Simulation summary

trigonal Th$_{2}$N$_{2}$S (P$\bar{3}$m1), at 600 kelvin by r²SCAN → cubic force at classical thermal amplitudes (% of harmonic) 17, four-phonon percentage of the total scattering rate of heat-carrying phonons 9, percentage contribution of tunneling to thermal conductivity 1
orthorhombic Cs$_{2}$NaScP$_{2}$ (Ibam), at 300 kelvin by r²SCAN+rVV10 → cubic force at classical thermal amplitudes (% of harmonic) 21, four-phonon percentage of the total scattering rate of heat-carrying phonons 13, percentage contribution of tunneling to thermal conductivity 6
Ni2CoTeO6 (R3), at 300 K by r²SCAN+U → cubic force at classical thermal amplitudes (% of harmonic) 14, four-phonon percentage of the total scattering rate of heat-carrying phonons 4, percentage contribution of tunneling to thermal conductivity 2
monoclinic AuSbTe (C2/c), at 300 kelvin by r²SCAN+rVV10 → cubic force at classical thermal amplitudes (% of harmonic) 21, four-phonon percentage of the total scattering rate of heat-carrying phonons 12, percentage contribution of tunneling to thermal conductivity 3
monoclinic MnAsS$_{4}$ (C2/m), at 300 kelvin by r²SCAN+rVV10 → cubic force at classical thermal amplitudes (% of harmonic) 16, four-phonon percentage of the total scattering rate of heat-carrying phonons 5, percentage contribution of tunneling to thermal conductivity 1
Sm2(CN2)3 (C2/m), at 600 K by r²SCAN → cubic force at classical thermal amplitudes (% of harmonic) 21, percentage contribution of tunneling to thermal conductivity 10
tetragonal MnTa$_{2}$O$_{6}$ (manganese tantalate) (P4$_{2}$/mnm), at 300 kelvin by r²SCAN+U → cubic force at classical thermal amplitudes (% of harmonic) 14, four-phonon percentage of the total scattering rate of heat-carrying phonons 14, percentage contribution of tunneling to thermal conductivity 10
monoclinic CaCuP$_{4}$O$_{12}$ (C2/c), at 300 kelvin by r²SCAN → cubic force at classical thermal amplitudes (% of harmonic) 13